YAuP2 [P4/nmm] was studied in DFT-r2SCAN, where its unscreened Drude plasma energy equals 4.90 eV, its unscreened plasma energy (minimum over polarisation directions) equals 1.32 eV, its lowest plasmon energy ħω_pl equals 16.58 eV, its solar energy absorption of an opaque layer equals 46 %, its daylight transmittance of a 10 nm film equals 31 % and its bandwidth of hyperbolic dispersion equals 0.71 eV. Within r2SCAN+U and HSE06, CsF2FeHO4P [#20] is found to have a highest infrared-active longitudinal optical mode frequency of 3133 cm-1.